Computed values

Pm-3m BaZrO3(110) on I4/mcm BaTe2(101) | r²SCAN+rVV10 | work of separation 1.07 J/m² | shortest distance across 2.43 Å | interface dipole 0.162 eV
P4/nmm LaOCl(001) on P-4m2 AlGaAs2(001) [zincblende (100)] | r²SCAN+rVV10 | work of separation 0.48 J/m² | shortest distance across 2.81 Å | interface dipole -0.24 eV
Pt3Sn(111)/anatase-structured TiO2(001) stack | r²SCAN+rVV10 (remark: this method failed a lab check: a work of adhesion's change between two substrates) | work of separation 0.880 J/m² | work of adhesion (at most twice the metal's surface energy) 0.877 J/m² | contact angle 119 degrees
cubic BP(100)/cubic K2SnCl6(100) stack | r²SCAN+rVV10 | work of separation 0.21 J/m² | shortest distance across 2.20 Å | interface dipole 1.70 eV
I-42d CuGaTe2(110) on F-43m LiAlSi(110) | r²SCAN+rVV10 | work of separation 1.47 J/m² | shortest distance across 2.31 Å | interface dipole 0.49 eV
R-3m YOF(0001) on I4/mmm Ca4Sb2O(001) | r²SCAN+rVV10 | work of separation 0.576 J/m² | shortest distance across 2.32 Å | interface dipole -0.832 eV
cubic YB12(100)/cubic KF(100) stack | r²SCAN+rVV10 (remark: this method failed a lab check: work of separation) | work of separation 0.75 J/m²
Al(111)/TaN-terminated Ta2N(11−21) stack | r²SCAN+rVV10 (remark: this method failed its lab check) | work of separation 3.06 J/m² | work of adhesion (at most twice the metal's surface energy) 2.06 J/m² | contact angle 0 degrees
orthorhombic V3B4(001)/cubic SrTiO3(100) stack | r²SCAN+rVV10 (remark: this method failed a lab check: work of separation) | work of separation 2.61 J/m²
tetragonal HfO2(100)/cubic SrZrO3(110) stack | r²SCAN+rVV10 | work of separation 2.19 J/m² | shortest distance across 1.97 Å | interface dipole -0.577 eV
P4mm BaTiO3(100) on P4/nmm PbBrF(001) | r²SCAN+rVV10 | work of separation 0.576 J/m² | shortest distance across 2.79 Å | interface dipole 0.705 eV
hexagonal YCu5(0001)/trigonal Mg4Nb2O9(0001) stack | r²SCAN+rVV10 (remark: this method failed a lab check: work of separation) | work of separation 1.52 J/m²
Pm-3m ScAl3(100) on P4/mmm NbRu(101) | r²SCAN+rVV10 | work of separation 3.80 J/m² | shortest distance across 2.49 Å | contact potential -0.06 eV
tetragonal TaNi2(001)/hexagonal AlN(10-10) stack | r²SCAN+rVV10 (remark: this method failed a lab check: work of separation) | work of separation 2.68 J/m²
Pnnm PtGe2(101) on Fm-3m Cu(111) | r²SCAN+rVV10 | work of separation 2.62 J/m² | shortest distance across 2.32 Å
cubic Na2Te(111)/cubic BaS(100) stack | r²SCAN+rVV10 | work of separation 0.484 J/m² | shortest distance across 2.76 Å | interface dipole 0.242 eV